Calculated properties

Ti6N5 (space group C2/m) was studied in r2SCAN meta-GGA, where its smallest commensurate supercell area on GaN(0001) with strain ≤ 2% equals 167 Å² and its epitaxial strain on GaN(0001) (best simple match) equals 6.5 %.